Simulation summary

* Ca<sub>3</sub>CuAg intermetallic [P2<sub>1</sub>/m]: r²SCAN distance to the convex hull 13 meV per atom, cohesive energy (E<sub>coh</sub>) 2.77 eV/atom, density of states at the Fermi level 0.62 per eV per atom, bare Sommerfeld coefficient 7.30 mJ/(mol K²), density 3.47 g/cc
* lanthanum cobalt nickel antimonide (La<sub>2</sub>CoNi<sub>3</sub>Sb<sub>4</sub>) [P-4m2]: r²SCAN distance to the convex hull 32 meV per atom, cohesive energy (E<sub>coh</sub>) 4.37 eV/atom, density of states at the Fermi level 0.32 per eV per atom, bare Sommerfeld coefficient 7.5 mJ/(mol K²), density 8.15 g/cc, ΔE<sub>f</sub> with SOC -0.694 eV/atom
* MgCoRh<sub>2</sub> intermetallic [P4/mmm]: r²SCAN distance to the convex hull 21 meV per atom, cohesive energy (E<sub>coh</sub>) 4.56 eV/atom, density of states at the Fermi level 0.57 per eV per atom, bare Sommerfeld coefficient 5.40 mJ/(mol K²), density 8.60 g/cc
* ScTiCoNi intermetallic [F-43m]: r²SCAN distance to the convex hull 113 meV per atom, cohesive energy (E<sub>coh</sub>) 4.85 eV/atom, density of states at the Fermi level 0.97 per eV per atom, bare Sommerfeld coefficient 9.16 mJ/(mol K²), density 6.01 g/cc
* CaZrAl4 [F-43m]: r²SCAN distance to the convex hull 94 meV per atom, cohesive energy (E<sub>coh</sub>) 4.08 eV/atom, density of states at the Fermi level 0.68 per eV per atom, bare Sommerfeld coefficient 9.54 mJ/(mol K²), density 3.47 g/cc
* Y<sub>2</sub>ZnAl<sub>2</sub> intermetallic [P4/mbm]: r²SCAN distance to the convex hull 68 meV per atom, cohesive energy (E<sub>coh</sub>) 3.82 eV/atom, density of states at the Fermi level 0.37 per eV per atom, bare Sommerfeld coefficient 4.30 mJ/(mol K²), density 4.44 g/cc
* CrFe<sub>4</sub>Pd<sub>15</sub> intermetallic [P4/mmm]: r²SCAN distance to the convex hull 10 meV per atom, cohesive energy (E<sub>coh</sub>) 4.33 eV/atom, density of states at the Fermi level 0.65 per eV per atom, bare Sommerfeld coefficient 30.6 mJ/(mol K²), density 10.74 g/cc
* InZr<sub>4</sub>N<sub>2</sub>S [P-6m2]: r²SCAN distance to the convex hull 44 meV per atom, cohesive energy (E<sub>coh</sub>) 6.23 eV/atom, density of states at the Fermi level 0.38 per eV per atom, bare Sommerfeld coefficient 7.20 mJ/(mol K²), density 6.89 g/cc
* zirconium sulfide (Zr<sub>2</sub>S<sub>3</sub>) [R-3]: r²SCAN distance to the convex hull 46 meV per atom, cohesive energy (E<sub>coh</sub>) 5.87 eV/atom, density of states at the Fermi level 0.40 per eV per atom, bare Sommerfeld coefficient 4.65 mJ/(mol K²), density 4.39 g/cc; vs experimental value: Zr2S3 (cubic): density = 4.29 g/cm³ (theoretical density)
* YSc<sub>5</sub>Ir<sub>6</sub> intermetallic [Cmmm]: r²SCAN distance to the convex hull 30 meV per atom, cohesive energy (E<sub>coh</sub>) 6.63 eV/atom, density of states at the Fermi level 0.27 per eV per atom, bare Sommerfeld coefficient 7.6 mJ/(mol K²), density 11.84 g/cc, ΔE<sub>f</sub> with SOC -1.029 eV/atom
* Sc4AuAsSe2 [P2/m]: r²SCAN distance to the convex hull 76 meV per atom, cohesive energy (E<sub>coh</sub>) 4.91 eV/atom, density of states at the Fermi level 0.57 per eV per atom, bare Sommerfeld coefficient 10.80 mJ/(mol K²), density 6.08 g/cc, ΔE<sub>f</sub> with SOC -1.496 eV/atom
* titanium tantalum germanide (TiTa<sub>2</sub>Ge<sub>2</sub>) [P4/mbm]: r²SCAN distance to the convex hull 65 meV per atom, cohesive energy (E<sub>coh</sub>) 6.15 eV/atom, density of states at the Fermi level 0.26 per eV per atom, bare Sommerfeld coefficient 3.10 mJ/(mol K²), density 11.36 g/cc, ΔE<sub>f</sub> with SOC -0.473 eV/atom